[r2SCAN] trigonal Hf5TaVC3 (P3m1), pressure: 3 GPa: magnetic moment = 0.18 μB/atom
[r2SCAN+rVV10] orthorhombic Ba2BeP2 (Ibam), evaluated at temperature T = 300 K: cubic force at classical thermal amplitudes (% of harmonic) = 20, percentage share of four-phonon interactions in the scattering of heat-conducting phonons = 8, coherences' conductivity κC as a percentage of total lattice thermal conductivity = 4
[r2SCAN+rVV10] Li4TmY3Te8 (R-3m): V/N = 28.2 Å³/atom
[r2SCAN+rVV10 shifted to the HSE06 gap] triclinic C26H46Si2 (P-1): RI (long-wavelength limit) = 1.63, high-frequency relative permittivity = 2.67, real refractive index (589 nm) = 1.65, long-wavelength birefringence = 0.126, birefringence at 589 nm = 0.140, Abbe value = 47
[r2SCAN+rVV10] BaAu2O4 (112)/HoAuSn (110): work of separation per unit area = 4.30 J/m2, shortest nearest-neighbour distance across the interface = 2.06 Å, interfacial dipole = 0.741 eV
[r2SCAN] rhombohedral V2PtN (R-3m): electronic density of states N(EF) with SO coupling = 0.62 per eV per atom, E_coh with spin-orbit coupling = 5.72 eV/atom
[r2SCAN] orthorhombic LuInO3 (Pnma): pressure derivative of the band gap = 41.2 meV/GPa, theoretical change in band gap per unit volumetric strain = -6.46 eV, theoretical dE_g^dir/d ln V = -6.46 eV, bulk modulus = 157 GPa
[r2SCAN] monoclinic Ge7Si9 (Pm), evaluated at temperature T = 300 K: frequency ω at which the normalized cumulative κL reaches 50% = 51 cm-1, frequency ω at which the normalized cumulative κL reaches 90% = 109 cm-1